ZrTiAl4 (R-3m)
functional: r²SCAN
net spin moment: 0.00 μ_B/atom

Si grown at 1200 °C and doped with B to 10^20.4 cm⁻³
functional: r2SCAN
remark: an upper limit
log10(compensating charge concentration [cm^-3]): 12

La5Cu4P4O4Cl2 (I4/mmm)
functional: r²SCAN
shear modulus G: 44 GPa
tensile modulus: 112 GPa

CuIn$_{2}$P$_{5}$ (I$\bar{4}$, #82)
functional: r²SCAN
net spin moment: 0.00 μ_B/atom

germanium triphosphide (R$\bar{3}$m, #166), fixed SnP$_{3}$ cell
functional: PBEsol
mean nearest-neighbour (NN) spacing: 2.334 Å
average of the 6 shortest interatomic distances from the Ge site: 2.770 Å

HfZr3O8 (P-4m2), Nb substituting for Zr (site 1 of 2), 1 in 12
functional: PBEsol0
calculated widest gap in the density of states around E$_{F}$: 3.275 eV
calculated energy gap between occupied and unoccupied states: 2.417 eV
total magnetization of the cell: 1 μ_B
maximum atom-resolved spin moment: 0.474 μ_B

KAuI2 (I4/mcm)
functional: r2SCAN+rVV10
volume per atom: 37.9 Å^3/atom

InAl$_{2}$Sb$_{3}$ (Imm2, #44)
functional: r²SCAN
calculated E$_{g}$ (direct): 1.271 eV

NaLiP2O6 (P1)
functional: HSE06
calculated electronic band gap: 7.19 eV

LaNi$_{2}$RuB$_{2}$ (Cccm, #66)
functional: r²SCAN
formation energy per atom: -0.45 eV/atom

germanium monosulfide (R3m, #160)
functional: PBEsol
remark: doubtful
c-axis lattice parameter: 9.398 Å
longest center-to-vertex distance in the S coordination polyhedron: 2.797 Å

LaTeF (P4/nmm, #129), (100)-oriented surface, 10.6 Å thick layer
functional: r2SCAN+rVV10
surface ionization potential: 4.45 eV